Computed values

Compound  Space group  Functional  Result
PbSnO4  P2/c  r2SCAN+rVV10  cell volume V (Z = 2) 151.8 Å³
Sr3Fe2O4Cl2  I4/mmm  r2SCAN+rVV10  cell volume V 357.1 Å³; number of formula units Z 2; volume per atom 16.23 Å³
HfZrSnTe6  P3m1  r2SCAN+rVV10  cell volume V 285.9 Å³; number of formula units Z 1
Ta3W4Mo2As  P4/nmm  r²SCAN  cell volume V 328.2 Å³; number of formula units Z 2
Sc3UCu8Si8  I4mm  PET-OMat-S (machine-learned potential)  cell volume V 602.3 Å³; number of formula units Z 2
VAu  P4/nmm  PBEsol  cell volume V 60.16 Å³; number of formula units Z 2
Sc3Al2N5  Immm  PBEsol  cell volume V 201.9 Å³; number of atoms in the cell 20; volume per atom 10.09 Å³
SnGeC  F222  HSE06  cell volume V 450.5 Å³; number of atoms in the cell 24
TaWC  Cm  HISS  cell volume V 230.7 Å³; number of formula units Z 6; volume per atom 12.81 Å³
wurtzite AlAs  P63mc  GFN1-xTB (tight binding)  cell volume V 86.76 Å³; number of formula units Z 2
CdAl2GeN4  Pmn21  r2SCAN+rVV10  cell volume V 186.1 Å³; number of formula units Z 2
rhodium monotelluride (RhTe)  P4/nmm  vdW-DF-cx  cell volume V (Z = 2) 90.64 Å³
bcc elemental tantalum  -  PBEsol  cell volume V 35.36 Å³; number of atoms in the cell 2
titanium(IV) selenide (TiSe2)  R3m  rVV10  cell volume V (hexagonal axes, 9 atoms) 204.1 Å³
beta-SrSi2  I41/amd  PBEsol  cell volume V (Z = 4) 264.4 Å³
Mg3Co2P2  Cmcm  r²SCAN  cell volume V (Z = 4) 404.6 Å³
β-LiPb  -  PBEsol  cell volume V (2 atoms) 43.04 Å³
SrAl2SnO6  P-3m1  HSE06+D3  cell volume V 118.5 Å³; number of atoms in the cell 10; volume per atom 11.85 Å³
CdHgS2  I-42d  Stillinger-Weber (force field)  cell volume V 399.7 Å³; number of formula units Z 4
Ta2Ru  I4/mmm  SevenNet-l3i5 (machine-learned potential)  cell volume V 100.6 Å³; number of formula units Z 2; volume per atom 16.76 Å³
Cs2Hg2Br2ICl3  Pm  r²SCAN  cell volume V 408.8 Å³; number of formula units Z 1; volume per atom 40.88 Å³
W3Ir5  Amm2  MACE-MPA-0 (machine-learned potential)  cell volume V (Z = 2) 237.2 Å³; volume per atom 14.83 Å³
LaYIn4  Imm2  r²SCAN  cell volume V 325.6 Å³; number of formula units Z 2
Rh2Se3  R-3c  r²SCAN  cell volume V (hexagonal axes) 570.0 Å³; number of formula units Z 6; volume per atom 19.00 Å³